Calculated properties

compound & symmetry & case & theory & result \\
\hline
Ga4Rh2Ba3 & #12 & - & r2SCAN & permittivity at 633 nm (ε1) -1.3; permittivity at 633 nm (ε2) 14 \\
IrBrF2 & C2/m & - & HSE06 & calculated band gap 2.71 eV \\
Ba3Al2F12 & Pnnm & neutral F vacancy, site 4g at 0.04 0.86 0, F-rich & r2SCAN & unrelaxed formation energy 6.73 eV; change of net moment 1 μB \\
Ba3NF3 & #11 & O(N) defect & HSE06 & transition level above valence band (+1/0) 2.26 eV; transition level below conduction band (+1/0) 0.01 eV \\